DFT results

At the r²SCAN level, Pb2TiNbO6 (P4/mmm) shows a cell volume of 128.1 Å³, a number of formula units Z of 1 and a volume per atom of 12.81 Å³.

According to r²SCAN, La2GaAl (P2_1/m) has a cell volume (8 atoms) of 231.0 Å³.

At the SevenNet-0 (machine-learned potential) level, Nb2Co (P-3m1) shows a cell volume (6 atoms) of 94.71 Å³.

At the r²SCAN+rVV10 level, Cs2PoI4 (I4/mmm) shows a cell volume (Z = 2) of 714.8 Å³ and a volume per atom of 51.06 Å³.

At the r²SCAN level, MgSnP2C2 (Pmm2) shows a cell volume of 114.1 Å³, a number of atoms in the cell of 6 and a volume per atom of 19.02 Å³.

At the r²SCAN level, MgZr4In5 (P4/mmm) shows a cell volume of 220.2 Å³ and a number of atoms in the cell of 10.

At the PET-OMat-S (machine-learned potential) level, RhAu4 (I4/m) shows a cell volume of 171.0 Å³ and a number of atoms in the cell of 10.

According to HSE06, Sr3RuO5 (C2/c) has a cell volume of 1570 Å³ and a number of atoms in the cell of 108.